Calculated properties

AM05 gives monoclinic TlGaSe2 [C2/c] (remark: it relaxed far from the starting structure) a volume of the unit cell (Z = 16) of 1829 Å³ and a volume per atom of 28.58 Å³.

r2SCAN meta-GGA gives Sr2ZnN2 [I4/mmm] a conventional cell volume (Z = 2) of 190.7 Å³.